Computed values

TlSbI4 [P21, #4] was studied in a calculation of effective masses (r2SCAN on HSE06+D3's structure, without spin-orbit coupling), where its distance from the holes' edge to the other spin's equals 0.00 eV.
BiGaTeO6 [P-31c, #163] was studied in a calculation of effective masses (r2SCAN on HSE06's structure, without spin-orbit coupling), where its distance from the holes' edge to the other spin's equals 0.00 eV.
Within a calculation of effective masses (r2SCAN on HSE06's structure, without spin-orbit coupling), TiSnO3 [R-3, #148] is found to have a distance from the holes' edge to the other spin's of 0.00 eV.